| Crystal | Space group | System | Method | Real part of the complex refractive index at 193 nm from HSE06 bands | Δn at 193 nm (HSE06 bands) |
|---|---|---|---|---|---|
| orthorhombic Bi₃NbO₇ (bismuth niobium oxide) | C222₁, #20 | wavelength: 193 | HSE | 2.62 | 0.144 |